First-principles data

MoSiC2 (P63mc) was studied in PBEsol+DMFT, where its Sommerfeld coefficient equals 2.984 mJ/(mol K²).

Ca2Cr2N3 (C2/m) was studied in PBEsol+DMFT, where its Sommerfeld coefficient equals 14.154 mJ/(mol K²).

Within PBEsol+DMFT, TaTiC2 (Pmmn) is found to have a Sommerfeld coefficient of 3.080 mJ/(mol K²).

Within PBEsol+DMFT, Co2ZrSi2 (I4/mmm) (under uniaxial strain of -2% in the [100] direction) is found to have a Sommerfeld coefficient of 6.555 mJ/(mol K²).

Within PBEsol+DMFT, CoMoP2 (P63/mmc) is found to have a Sommerfeld coefficient of 5.508 mJ/(mol K²).

CrIr5As (P4/mmm) was studied in PBEsol+DMFT, where its Sommerfeld coefficient equals 14.686 mJ/(mol K²).

Ni7Ge (P-6m2) (+1.2% (0001) biaxial strain) was studied in PBEsol+DMFT, where its Sommerfeld coefficient equals 99.04 mJ/(mol K²).

Ta2W2Co (I4/mmm) was studied in PBEsol+DMFT (remark: not the ground state), where its Sommerfeld coefficient equals 23.470 mJ/(mol K²).

Nb5Te2 (I4/mmm) was studied in PBEsol+DMFT, where its Sommerfeld coefficient equals 16.030 mJ/(mol K²).

Within PBEsol+DMFT, 1T-PdSe2 (P-3m1) is found to have a Sommerfeld coefficient of 3.093 mJ/(mol K²).

Within PBEsol+DMFT, VNi6In (P4/mmm) is found to have a Sommerfeld coefficient of 3.632 mJ/(mol K²).

Within PBEsol+DMFT, Mg2Rh2P (P4/mbm) is found to have a Sommerfeld coefficient of 5.430 mJ/(mol K²).